Compound & Symmetry & Functional & Remark & Result \\
\hline
LaNiGe & I4₁md & PET-OMat-S (machine-learned potential) & - & unit cell volume 255.0 Å³; number of atoms in the cell 12; volume per atom 21.25 Å³ \\
AlVSi₂S₂ & P4mm & SevenNet-l3i5 (machine-learned potential) & - & unit cell volume (6 atoms) 87.77 Å³ \\
Na₂IBr & P4/mmm & r²SCAN & - & unit cell volume 121.4 Å³; number of formula units Z 1 \\
Fe₇Pb₇F₃₄ & C2/m & HSE & not the ground state & unit cell volume 1410 Å³; number of formula units Z 2 \\